Calculated properties

Formula; Method; Magnetic moment [μB per atom]
tetragonal hafnium(II) hydride; rev-vdW-DF2; 0.0